| Compound | Functional | Remark | Result |
|---|---|---|---|
| cubic CdSe (110)/orthorhombic RuSb2 (010) stack | r2SCAN+rVV10 | - | interface separation energy 0.947 J/m2; shortest interatomic distance across the interface 2.71 Å; potential step due to the interface dipole 0.136 eV |
| rhombohedral KErS2 (0001)/orthorhombic Pb3O4 (110) stack | r2SCAN+rVV10 | - | interface separation energy 0.263 J/m2; shortest interatomic distance across the interface 2.81 Å; potential step due to the interface dipole -1.85 eV |
| rhombohedral Sr3P2O8 (01-15)/tetragonal CuInS2 (103) stack | r2SCAN+rVV10 | - | interface separation energy 1.11 J/m2; shortest interatomic distance across the interface 2.20 Å; potential step due to the interface dipole -1.54 eV |
| body-centered tetragonal Pa (110)/cubic YB6 (111) stack | r2SCAN+rVV10 | - | interface separation energy 2.59 J/m2; shortest interatomic distance across the interface 2.47 Å; V_CPD -0.76 eV |
| trigonal SiTe2 (0001)/face-centered cubic Au (111) stack | r2SCAN+rVV10 | - | interface separation energy 1.00 J/m2; shortest interatomic distance across the interface 2.71 Å; V_CPD -0.17 eV |
| orthorhombic CdP2 (010)/polar orthorhombic ZrO2 (100) stack, fit 2 | r2SCAN+rVV10 | - | interface separation energy 0.523 J/m2; shortest interatomic distance across the interface 2.25 Å; potential step due to the interface dipole 0.178 eV |
| cubic InP (110)/tetragonal ZnGeAs2 (101) stack | r2SCAN+rVV10 | - | interface separation energy 0.88 J/m2; shortest interatomic distance across the interface 2.25 Å; potential step due to the interface dipole 0.11 eV |
| Fm-3m YP(100) on P4/nmm TaMoN(001), fit 2 | r2SCAN+rVV10 | - | interface separation energy 1.19 J/m2; shortest interatomic distance across the interface 2.68 Å; V_CPD 1.37 eV |
| cubic ScN (100)/trirutile MgSb2O6 (100) stack | r2SCAN+rVV10 | - | interface separation energy 0.964 J/m2; shortest interatomic distance across the interface 2.04 Å; potential step due to the interface dipole -3.35 eV |
| orthorhombic Cu3AsS4 (010)/cubic Cs2TeCl6 (111) stack | r2SCAN+rVV10 | - | interface separation energy 0.29 J/m2; shortest interatomic distance across the interface 2.79 Å; potential step due to the interface dipole 0.80 eV |
| tetragonal Pt2Si (112)/tetragonal Pd4Se (100) stack | r2SCAN+rVV10 | - | interface separation energy 3.48 J/m2; shortest interatomic distance across the interface 2.27 Å |
| hexagonal ScB2 (0001)/hexagonal Hf (0001) stack | r2SCAN+rVV10 | - | interface separation energy 8.32 J/m2; shortest interatomic distance across the interface 2.51 Å; V_CPD 1.01 eV |
| cubic Ca3SnO (110)/trigonal Se (10-10) stack | r2SCAN+rVV10 | - | interface separation energy 1.94 J/m2; shortest interatomic distance across the interface 2.59 Å |
| Pnma NiGe(101) on R-3m Pt2Te3(0001) | r2SCAN+rVV10 | - | interface separation energy 1.29 J/m2; shortest interatomic distance across the interface 2.51 Å; V_CPD 0.02 eV |
| P63mc ZnO(10-10) on Fm-3m ScN(100) | r2SCAN+rVV10 | - | interface separation energy 1.42 J/m2; shortest interatomic distance across the interface 2.09 Å; potential step due to the interface dipole 1.29 eV |
| Pd (111)–TiSi-terminated Ti5Si3 (10−11) interface | r2SCAN+rVV10 | this method failed its lab check | work of interfacial separation per unit area 4.77 J/m2; adhesion energy W_ad (capped at twice the metal's surface energy) 3.78 J/m2; contact angle (CA) 0 deg |